Simulation summary

Q: What does r2SCAN+rVV10 give for HfTi7N8 in Fm-3m?
A: The net moment per formula unit is 0.00 μB.